DFT results

* HgCd4MgSe4S2 (Cm): SevenNet-0 (machine-learned potential) volume of the conventional unit cell (24 atoms) 680.6 Å³
* Ni7Tb3B2 (P63/mmc): DFT-r2SCAN unit cell volume (24 atoms) 313.7 Å³